DFT results

Task: estimate the r²SCAN result for NaOH (Cm, No. 8).
Answer: conventional cell volume 182.7 Å³ and number of formula units Z 6

Task: estimate the r²SCAN result for HfRh (Pmma).
Answer: conventional cell volume (4 atoms) 68.93 Å³

Q: What does r²SCAN give for TiCu5Au6 (Immm, No. 71)?
A: The conventional cell volume (24 atoms) is 357.4 Å³.

Task: estimate the PBE+D3(BJ) result for Ga2SeS (R3m, No. 160).
Answer: conventional cell volume (hexagonal axes) 275.1 Å³, number of formula units Z 3 and volume per atom 22.92 Å³

Q: What does r2SCAN+rVV10 give for LuSc5Au6Sb8 (R3m)?
A: The conventional cell volume (hexagonal axes, 60 atoms) is 1443 Å³.

Task: estimate the PET-OMAD-S (machine-learned potential) result for Mo3N2 (R-3c, No. 167).
Answer: conventional cell volume (hexagonal axes, Z = 6) 331.8 Å³

Task: estimate the r²SCAN result for Ti2V3Al (Amm2, No. 38).
Answer: conventional cell volume (Z = 2) 178.5 Å³ and volume per atom 14.88 Å³

Task: estimate the r²SCAN result for Ni2Ag3 (R-3m).
Answer: conventional cell volume (hexagonal axes) 220.3 Å³ and number of atoms in the cell 15

Task: estimate the r²SCAN result for GdGe26Si26Sb (R3m, No. 160).
Answer: conventional cell volume (hexagonal axes) 3519 Å³ and number of atoms in the cell 162

Q: What does r²SCAN give for NiTi2V2N3 (Cmcm)?
A: The conventional cell volume is 320.0 Å³ and the number of formula units Z is 4.

Q: What does r²SCAN give for Sn3AsO4F3 (R3)?
A: The conventional cell volume (hexagonal axes) is 606.3 Å³ and the number of atoms in the cell is 33.

Task: estimate the GGA-PBEsol result for Cs2PdClBr3 (Amm2, No. 38).
Answer: conventional cell volume 551.8 Å³ and number of formula units Z 2

Task: estimate the r2SCAN+rVV10 result for CsTi9B12Sb6 (P-31m).
Answer: conventional cell volume 438.2 Å³, number of atoms in the cell 28 and volume per atom 15.65 Å³

Task: estimate the r2SCAN+rVV10 result for HfTe (R-3m).
Answer: conventional cell volume (hexagonal axes, 12 atoms) 322.0 Å³ and volume per atom 26.83 Å³

Q: What does HSE06+D3 give for ZrTeSe4 (C2/m, No. 12)?
A: The conventional cell volume (Z = 2) is 325.3 Å³ and the volume per atom is 27.11 Å³.

Task: estimate the HSE result for CsKCl2 (R-3m, No. 166).
Answer: conventional cell volume (hexagonal axes) 669.8 Å³ and number of formula units Z 3

Task: estimate the PET-OMat-S (machine-learned potential) result for ordered Y3Sc0.5In0.5N4 (P2/m, No. 10).
Answer: conventional cell volume (16 atoms) 225.8 Å³ and volume per atom 14.11 Å³

Task: estimate the GGA-PBEsol result for ordered NaIn0.5Al0.5Se2 (I-4, No. 82).
Answer: conventional cell volume (16 atoms) 444.5 Å³ and volume per atom 27.78 Å³

Task: estimate the r²SCAN result for Fe2Co2Al (I4/mmm, No. 139).
Answer: conventional cell volume (40 atoms) 458.0 Å³

Q: What does r²SCAN give for Pt5Pd2Zn (I4/mmm)?
A: The conventional cell volume is 239.3 Å³, the number of atoms in the cell is 16 and the volume per atom is 14.96 Å³.

Task: estimate the r²SCAN result for SnTa2CGe2 (I-4m2, No. 119).
Answer: conventional cell volume 258.0 Å³, number of atoms in the cell 12 and volume per atom 21.50 Å³

Task: estimate the LDA result for antifluorite Mg2Pb.
Answer: conventional cell volume 312.4 Å³, number of formula units Z 4 and volume per atom 26.03 Å³

Task: estimate the EAM (force field) result for Ta4Cu (Fmmm, No. 69) (remark: doubtful: it relaxed to a cell whose proportions differ from the given one's by over 8%).
Answer: conventional cell volume 341.2 Å³, number of formula units Z 4 and volume per atom 17.06 Å³

Task: estimate the r2SCAN+U result for GaGeMoO6 (P4_2nm, No. 102).
Answer: conventional cell volume (18 atoms) 182.2 Å³

Q: What does r2SCAN+rVV10 give for BaSrCdTe3 (Pnma, No. 62)?
A: The conventional cell volume is 861.8 Å³ and the number of formula units Z is 4.

Task: estimate the r²SCAN result for Ga7Se10 (R32, No. 155).
Answer: conventional cell volume (hexagonal axes, 102 atoms) 2646 Å³

Q: What does r²SCAN give for Zr2Mo3Ir (P6_3/mmc, No. 194)?
A: The conventional cell volume is 212.9 Å³, the number of formula units Z is 2 and the volume per atom is 17.74 Å³.

Task: estimate the HSE result for MgZnCd5Te7 (Cm, No. 8).
Answer: conventional cell volume (Z = 2) 956.0 Å³

Q: What does SevenNet-l3i5 (machine-learned potential) give for MgCdCa2O4 (R3m)?
A: The conventional cell volume (hexagonal axes) is 394.5 Å³ and the number of formula units Z is 3.

Q: What does GGA-PBEsol give for CsNaSe (F-43m, No. 216)?
A: The conventional cell volume (Z = 4) is 464.7 Å³ and the volume per atom is 38.73 Å³.

Task: estimate the SevenNet-0 (machine-learned potential) result for InTe (C2/m, No. 12) (remark: doubtful: it relaxed to a cell whose proportions differ from the given one's by over 8%).
Answer: conventional cell volume 249.0 Å³ and number of formula units Z 4

Q: What does HSE give for BaSiO3 (R-3m, No. 166)?
A: The conventional cell volume (hexagonal axes, Z = 9) is 529.2 Å³.